DFT results

| Compound | Symmetry | Functional | Result |
|---|---|---|---|
| ScCuAuGa | F-43m | r²SCAN | G 19.8 GPa; Young modulus 56.2 GPa; transverse contraction ratio 0.42; calculated density 9.65 g/cm^3; bulk modulus under hydrostatic loading 121 GPa; universal elastic anisotropy (A_U) 4.5 |
| LiYbBi | P63mc | r²SCAN+rVV10 | worst-axis ρ_0λ 192 ×10⁻¹⁶ Ω m² |